First-principles data

Calculations on monoclinic vanadium platinum sulfide (VPt₂S₆) in #12 with rVV10 yield a volume of the conventional unit cell (Z = 2) of 358.9 Å³ and a volume per atom of 19.94 Å³.